First-principles data

potassium sodium neptunium selenide K$_2$NaNpSe$_4$ [P2/m] by r²SCAN+rVV10 → electron effective mass m* 3.80 mₑ
silver copper fluoride Ag$_3$CuF$_6$ [R$\bar{3}$] by r²SCAN → electron effective mass m* 19.00 mₑ
NaGaOSe [Pmc2$_1$] by r²SCAN → electron effective mass m* 0.26 mₑ
lanthanum zinc molybdenum oxide La$_2$ZnMoO$_6$ [P$\bar{1}$] by r²SCAN+U → electron effective mass m* 11.00 mₑ
barium chromium oxide Ba$_2$CrO$_4$ [Pnma] by r²SCAN+U → electron effective mass m* 1.40 mₑ
cesium rubidium titanium oxide CsRbTiO$_3$ [C2/c] by r²SCAN → electron effective mass m* 15.00 mₑ
sodium aluminum bromide NaAlBr$_4$ [Pnma] by r²SCAN+rVV10 → electron effective mass m* 0.37 mₑ
cesium bismuth magnesium bromide CsBiMgBr$_6$ [P312] by r²SCAN+rVV10 → electron effective mass m* 1.60 mₑ
LaMg3P3 [P63/mmc] by r²SCAN → electron effective mass m* 0.52 mₑ
Rb$_2$NaZrOF$_5$ [I4mm] by r²SCAN → electron effective mass m* 12.00 mₑ
potassium thallium manganese chloride KTlMnCl$_4$ [P2$_1$/m] by r²SCAN+U+rVV10 → electron effective mass m* 1.20 mₑ
TiGeVO$_6$ [P4$_2$nm] by r²SCAN+U → electron effective mass m* 12.00 mₑ
C$_{10}$H$_{18}$Br$_2$Sb$_4$Te$_2$Sn [P$\bar{1}$] by LDA → electron effective mass m* 0.71 mₑ
SrInAlTe2Se2 [Pnc2] by r²SCAN → electron effective mass m* 0.26 mₑ
CS2 [Pbcn], at 1 GPa by r²SCAN+D3(BJ) (remark: doubtful) → electron effective mass m* 1.14 mₑ
KSmSiSe$_4$ [P2$_1$] by r²SCAN+rVV10 → electron effective mass m* 1.20 mₑ
NaMg2TiF8 [Cmmm] by r²SCAN+U → electron effective mass m* 35.00 mₑ
strontium magnesium selenide Sr$_2$MgSe$_3$ [Pnma] by r²SCAN+rVV10 → electron effective mass m* 0.46 mₑ
FeIn2Te3Se [P1] by r²SCAN+rVV10 → electron effective mass m* 1.70 mₑ
SbAsTe$_3$ [Pnma] by r²SCAN+rVV10 → electron effective mass m* 0.19 mₑ
SrHOCl [P6$_3$mc] by GGA-PBEsol → electron effective mass m* 0.40 mₑ
lead cadmium selenide PbCdSe$_2$ [R$\bar{3}$m] by LDA (remark: doubtful: the gap is so narrow that the bands may be inverted) → electron effective mass m* 0.19 mₑ
sodium silver iodide Na$_4$AgI$_5$ [R$\bar{3}$m] by GGA-PBEsol → electron effective mass m* 0.26 mₑ
Be$_2$Cd$_2$SeTe$_3$ [Amm2] by TASK (remark: doubtful) → electron effective mass m* 0.22 mₑ
Sr$_2$HgSbP [Cmc2$_1$] by r²SCAN+rVV10 → electron effective mass m* 0.13 mₑ
ZnO [P3m1], +1.2% biaxial strain in the (0001) plane by GGA-PBEsol → electron effective mass m* 0.12 mₑ; vs measured: unstrained ZnO (phase not stated): electron mass 0.24 m_e (single crystal, bare mass, magnetic field perpendicular to c, cyclotron resonance)
HgInPSe [R3m] by r²SCAN+rVV10 → electron effective mass m* 0.04 mₑ
monoclinic RhCs2Cl4F2 [#12] by r²SCAN+rVV10 → electron effective mass m* 14.00 mₑ
Zr$_2$S$_3$Se [Pm] by rVV10 → electron effective mass m* 0.60 mₑ
KFeAsF$_6$ [C2] by r²SCAN+U → electron effective mass m* 2.20 mₑ
TiGeF$_6$ [Fm$\bar{3}$m] by r²SCAN+U → electron effective mass m* 21.00 mₑ
Cs$_2$ZnSiSe$_4$ [Fddd] by r²SCAN+rVV10 → electron effective mass m* 0.85 mₑ